Calculated properties

Calculations on FeNi2Pt3 (Cmmm) with r²SCAN yield a sizes of spin moments (with spin-orbit coupling, Fe) of 3.39 μB, a sizes of spin moments (with spin-orbit coupling, Ni) of 0.89 μB, a sizes of spin moments (with spin-orbit coupling, Pt) of 0.38 μB and a net spin moment (with spin-orbit coupling) of 6.05 μB per formula unit.